First-principles data

Q: What does PET-OMat, harmonic (on a structure that the potential relaxed and DFT didn't) give for MgIrH3 [Cmcm, orthorhombic] (element: H)?
A: The ω_upper/ω_lower of the lowest phonon gap (MLIP, 1 if none) is 1.5, the zero-point energy from a machine-learned potential is 135.8 meV atom⁻¹, the vibrational entropy at 298 K from a machine-learning potential is 75.5 J/(mol K), the harmonic heat capacity at 298 K by a learned potential is 65.5 J/(mol K) and the H-projected average phonon frequency ⟨ω⟩ (ML potential) is 1099 cm-1.

Task: estimate the PBEsol, harmonic, at constant volume result for Ca2Mg2Hg [I4/mmm, tetragonal].
Answer: isochoric heat capacity at T = 298 K from harmonic lattice dynamics (DFT-PBEsol) 120.0 J/(mol K)

Task: estimate the PET-OMAD, quasi-harmonic to first order, at constant pressure (on a structure that the potential relaxed and DFT didn't) result for CaCu2Si2 [I4/mmm].
Answer: C_p at room temperature (MLIP) 116.0 J/(mol K)

Task: estimate the PBEsol, quasi-harmonic to first order, at constant pressure, with the electrons' part, if any result for LuCuSi [P6_3mc, hexagonal].
Answer: heat capacity at constant pressure at 300 K by PBEsol 71.1 J/(mol K)

Task: estimate the DFT (PBEsol) result for BN [F-43m].
Answer: mean coefficient of linear thermal expansion at room temperature 1.650 ×10⁻⁶ K⁻¹, Grüneisen constant γ at room temperature 0.834, molar heat capacity at constant pressure and 300 K 16.216 J/(mol K) and entropy S at T = 298.15 K 6.618 J/(mol K)
As measured, it has a linear thermal expansion coefficient of 3.5 10⁻⁶/K (cubic (zincblende), 273 to 673 K, approximate) and a heat capacity of 16.6 J/(mol K) (cubic (β)). As measured, BN (phase not stated) has a standard entropy of 3.54 cal/(mol K) (298 K).

Task: estimate the DFT (PBEsol) result for defect chalcopyrite ZnGa2Te4.
Answer: lowest Γ-point phonon frequency excluding acoustic modes (imaginary reported as negative) 57.51 cm-1, mean coefficient of linear thermal expansion at room temperature 8.773 ×10⁻⁶ K⁻¹, Grüneisen constant γ at room temperature 0.678, molar heat capacity at constant pressure and 300 K 169.19 J/(mol K) and entropy S at T = 298.15 K 295.05 J/(mol K)
In the lab, ZnGa2Te4 (phase not stated) shows a heat capacity of 174.8 J/(mol K) (300 K, smoothed values).

Task: estimate the self-consistent phonons (a learned potential corrected by r²SCAN, on DFT's structure as the potential relaxed it when warm) result for Sr2Y2P3H [R-3m] (temperature: 300).
Answer: vibrational entropy at room temperature from SCPH with an r2SCAN-corrected machine-learning potential 233.6 J/(mol K) and lowest temperature of dynamical stability from SCPH with an r2SCAN-corrected MLIP 0.0 K

Task: estimate the a learned potential, harmonic, at constant volume, on a structure that the potential relaxed and DFT didn't result for SrCr4O6 [P21/m].
Answer: harmonic heat capacity at 298 K by a learned potential 205 J/(mol K)

Task: estimate the DFT (PBEsol) result for AlInP2 [P-4m2, tetragonal].
Answer: mean coefficient of linear thermal expansion at room temperature 3.672 ×10⁻⁶ K⁻¹, Grüneisen constant γ at room temperature 0.534, molar heat capacity at constant pressure and 300 K 86.80 J/(mol K) and entropy S at T = 298.15 K 106.56 J/(mol K)

Q: What does PET-OMAD-S (machine-learned potential) give for CsCl-type YAu?
A: The mean coefficient of linear thermal expansion at room temperature is 14.59 ×10⁻⁶ K⁻¹, the Grüneisen constant γ at room temperature is 2.141, the molar heat capacity at constant pressure and 300 K is 50.36 J/(mol K) and the entropy S at T = 298.15 K is 100.80 J/(mol K).

Task: estimate the DFT (PBEsol) result for RuIrNiAl3 [P4mm, tetragonal].
Answer: lowest Γ-point phonon frequency excluding acoustic modes (imaginary reported as negative) 108.8 cm-1, mean coefficient of linear thermal expansion at room temperature 8.383 ×10⁻⁶ K⁻¹, Grüneisen constant γ at room temperature 1.843, molar heat capacity at constant pressure and 300 K 135.36 J/(mol K) and entropy S at T = 298.15 K 150.96 J/(mol K)

Q: What does PET-OMAD-S (machine-learned potential) give for ScAuSi [F-43m, cubic]?
A: The lowest Γ-point phonon frequency excluding acoustic modes (imaginary reported as negative) is 220.1 cm-1, the mean coefficient of linear thermal expansion at room temperature is 9.025 ×10⁻⁶ K⁻¹, the Grüneisen constant γ at room temperature is 1.655, the molar heat capacity at constant pressure and 300 K is 69.42 J/(mol K) and the entropy S at T = 298.15 K is 92.79 J/(mol K).

Q: What does DFT (PBEsol) give for Ca2Bi [I4/mmm]?
A: The lowest Γ-point phonon frequency excluding acoustic modes (imaginary reported as negative) is 50.51 cm-1, the mean coefficient of linear thermal expansion at room temperature is 18.21 ×10⁻⁶ K⁻¹, the basal-plane linear expansion coefficient α_⊥ at room temperature is 20.57 ×10⁻⁶ K⁻¹, the linear thermal expansion coefficient parallel to the c axis at room temperature is 13.49 ×10⁻⁶ K⁻¹, the Grüneisen constant γ at room temperature is 1.453 and the molar heat capacity at constant pressure and 300 K is 74.25 J/(mol K).

Task: estimate the DFT (PBEsol) result for rutile-type SiO2.
Answer: entropy S at T = 298.15 K 25.440 J/(mol K)
Experiment gives it a standard entropy of 6.13 cal/(mol K) (stishovite, 298 K).

Task: estimate the r²SCAN+rVV10, harmonic, at constant volume result for LaYCF [P-3m1, trigonal].
Answer: constant-volume heat capacity at 298 K (r2SCAN, harmonic approximation) 87.6 J/(mol K)

Task: estimate the DFT (PBEsol) result for Ag (at 6 GPa).
Answer: mean coefficient of linear thermal expansion at room temperature 12.56 ×10⁻⁶ K⁻¹, Grüneisen constant γ at room temperature 2.300, molar heat capacity at constant pressure and 300 K 24.87 J/(mol K) and entropy S at T = 298.15 K 38.64 J/(mol K)
When Ag (Fm-3m) at ambient pressure is measured, the linear thermal expansion coefficient is 18.9 10⁻⁶/K (293 K) and the Grüneisen parameter is 2.4 (300 K, nominal value). When Ag (fcc, Fm-3m) at ambient pressure is measured, the heat capacity is 25.2 J/(mol K) (293 K). When Ag (native silver, Fm-3m) at ambient pressure is measured, the standard entropy is 42.55 J/(mol K) (298 K).